DFT results

triclinic MnNi₂SbO₆ (P1) | r2SCAN+U | TC 54 K | MFA critical temperature Tc 84 K | Curie–Weiss temperature -39 K | spin wave (SW) bandwidth WSW 27 meV | spin-wave stiffness constant D 44 meV Å² | exchange stiffness 0.67 pJ/m
cubic TaMgSrBaO₆ (F4̄3m) | DFT (r2SCAN) | TC 135 K | MFA critical temperature Tc 184 K | Curie–Weiss temperature 184 K | spin wave (SW) bandwidth WSW 914 meV
trigonal potassium lithium gallium fluoride K₃Li₂GaF₉ (P3̄m1) | DFT (r2SCAN) | TC 145 K | MFA critical temperature Tc 364 K | Curie–Weiss temperature 364 K | spin wave (SW) bandwidth WSW 972 meV
tetragonal calcium chromium nickel phosphide CaCrNiP₂ (I4̄m2) | DFT (r2SCAN) | TC 751 K | MFA critical temperature Tc 1150 K | Curie–Weiss temperature 1150 K | spin wave (SW) bandwidth WSW 724 meV
orthorhombic Ti-Fe-Ir compound Ti₆Fe₅Ir (Cmmm) | DFT (r2SCAN) | TC 607 K | MFA critical temperature Tc 723 K | Curie–Weiss temperature 706 K
K3Ca2HfO6 (C2/m) | DFT (r2SCAN) | TC 98 K | MFA critical temperature Tc 133 K | Curie–Weiss temperature 133 K | spin wave (SW) bandwidth WSW 746 meV
monoclinic strontium tin vanadium oxide Sr₂SnVO₆ (P2₁/c) | r2SCAN+U | TC 15 K | MFA critical temperature Tc 19 K | Curie–Weiss temperature 19 K | spin wave (SW) bandwidth WSW 18 meV | spin-wave stiffness constant D 51 meV Å² | exchange stiffness 0.16 pJ/m
2H-silver nickelate (P6₃/mmc) | DFT (r2SCAN) | TC 281 K | MFA critical temperature Tc 340 K | Curie–Weiss temperature 340 K | spin wave (SW) bandwidth WSW 288 meV
trigonal PtKTeO₆ (P312) | DFT (r2SCAN) | TC 23 K | MFA critical temperature Tc 47 K | Curie–Weiss temperature 47 K | spin wave (SW) bandwidth WSW 58 meV
tetragonal manganese zirconium selenide Mn₂ZrSe₄ (P4₁22) | DFT (r2SCAN) | TC 129 K | MFA critical temperature Tc 214 K | Curie–Weiss temperature -314 K | spin wave (SW) bandwidth WSW 24 meV
monoclinic CsGeVI₆ (C2) | r2SCAN+U+rVV10 | TC 19 K | MFA critical temperature Tc 39 K | Curie–Weiss temperature 39 K | spin wave (SW) bandwidth WSW 15 meV
Na6AgBr8 (Fm-3m) | DFT (r2SCAN) | TC 74 K | MFA critical temperature Tc 94 K | Curie–Weiss temperature 94 K | spin wave (SW) bandwidth WSW 66 meV
Co(IO3)2 (P21) | DFT (r2SCAN) | TC 5.1 K | MFA critical temperature Tc 7.2 K | Curie–Weiss temperature 7.2 K | spin wave (SW) bandwidth WSW 2.9 meV | spin-wave stiffness constant D 5.4 meV Å² | exchange stiffness 0.05 pJ/m
tetragonal V-Cr-Mn compound VCr₄Mn₅ (P4/mmm) | DFT (r2SCAN) (remark: may be wrong, to judge by measurements) | TC 2370 K | MFA critical temperature Tc 3210 K | Curie–Weiss temperature -4690 K | spin wave (SW) bandwidth WSW 885 meV
hexagonal Mn₃Sr₄Ge₃O₁₅ (P6₃/m) | DFT (r2SCAN) | TC 176 K
cubic Ca-Y-Co compound CaY₁₂Co₆ (Im3̄) | DFT (r2SCAN) | TC 204 K | MFA critical temperature Tc 386 K | Curie–Weiss temperature 386 K